Calculated properties

K2HfTiO5 (space group Cmc21); r2SCAN meta-GGA; spin-orbit-corrected cohesive energy E_coh: 5.93 eV/atom